Simulation summary

hybrid DFT (HSE06) gives C10H6Br2Cl2CuF2N2 (space group P21/c) a computed least direct gap of 3.51 eV.

hybrid DFT (HSE06) gives PbFCl-type CaFI a computed least direct gap of 5.36 eV, a computed band gap with spin-orbit coupling of 5.00 eV and a computed least direct gap with spin-orbit coupling of 5.00 eV.

hybrid DFT (HSE06) gives Ag3Cl8 (space group C2/m, monoclinic) a computed least direct gap of 0.97 eV.

hybrid DFT (HSE06) predicts that KTlMoCl6 (space group P-31c) has a computed least direct gap of 1.59 eV.

DFT (r2SCAN) predicts that K3LaO6Sb2 (space group P-3m1, trigonal) has a computed least direct gap of 3.78 eV and a computed band gap with spin-orbit coupling of 3.42 eV.

hybrid DFT (HSE06) predicts that Cl3H2ILa2 (space group P3m1, trigonal) has a computed least direct gap of 4.53 eV, a computed band gap with spin-orbit coupling of 4.20 eV and a computed least direct gap with spin-orbit coupling of 4.20 eV.

hybrid DFT (HSE06) gives BiCaEu (space group I4/mmm, tetragonal) a computed least direct gap of 0.69 eV.

DFT (r2SCAN) predicts that N5Nb2ScZn (space group Cmcm, orthorhombic) has a computed least direct gap of 0.49 eV.

r2SCAN+U predicts that FMn3O12Sr5 (space group P6_3/m, hexagonal) has a computed least direct gap of 2.13 eV.

hybrid DFT (HSE06) gives Bi2S4Sr (space group Pnma, orthorhombic) a computed least direct gap of 2.08 eV, a density of 5.99 g/cm³ and an energy above competing phases of 15 meV/atom.

hybrid DFT (HSE06) predicts that AuCl5Cs6 (space group C2/m, monoclinic) has a computed least direct gap of 4.46 eV, a computed band gap with spin-orbit coupling of 4.36 eV and a computed least direct gap with spin-orbit coupling of 4.37 eV.

hybrid DFT (HSE06) gives IrO3Sr (space group Cmcm, orthorhombic) a computed least direct gap of 0.76 eV.

r2SCAN+U gives F8Li2Np (space group I4/mmm, tetragonal) a computed least direct gap of 1.44 eV and a computed band gap with spin-orbit coupling of 1.18 eV.

hybrid DFT (HSE06) gives Mg7Mo12O32Rb2 (space group R-3m, rhombohedral) a computed least direct gap of 2.77 eV.

hybrid DFT (HSE06) predicts that CoCuLa2O6 (space group P2_1/c, monoclinic) has a computed least direct gap of 2.10 eV.

hybrid DFT (HSE06) predicts that Cl6Cs3InRb2 (space group C2/m, monoclinic) has a computed least direct gap of 4.40 eV and a computed band gap with spin-orbit coupling of 4.19 eV.

hybrid DFT (HSE06) gives In2S5 (space group Cc) a computed least direct gap of 1.94 eV and a computed band gap with spin-orbit coupling of 1.94 eV.

HSE06+D3 predicts that As2CsGaLiRb (space group C2/m, monoclinic) has a computed least direct gap of 1.95 eV, a computed band gap with spin-orbit coupling of 1.65 eV, a density of 4.74 g/cm³ and an energy above competing phases of 9 meV/atom.

hybrid DFT (HSE06) gives S5Sn2Tl2 (space group C2/c, monoclinic) a computed least direct gap of 2.20 eV and a computed band gap with spin-orbit coupling of 2.10 eV. Experimentally, it has a band gap of 1.17 eV.

hybrid DFT (HSE06) gives C17H18BrO2P (space group P-1, triclinic) a computed least direct gap of 4.86 eV and a computed band gap with spin-orbit coupling of 4.73 eV.

hybrid DFT (HSE06) predicts that F5NiSc (space group C2/c, monoclinic) has a computed least direct gap of 6.37 eV.

hybrid DFT (HSE06) predicts that As3Tc (space group Pnma, orthorhombic) has a computed least direct gap of 0.93 eV, a computed band gap with spin-orbit coupling of 0.69 eV, a density of 7.41 g/cm³ and an energy above competing phases of -1 meV/atom.

r2SCAN+rVV10 gives Ba4NpS6 (space group R-3c, rhombohedral) a computed least direct gap of 1.32 eV and a computed band gap with spin-orbit coupling of 1.26 eV.

hybrid DFT (HSE06) predicts that InSiSe3 (space group R-3) has a computed least direct gap of 2.09 eV and a computed band gap with spin-orbit coupling of 1.73 eV.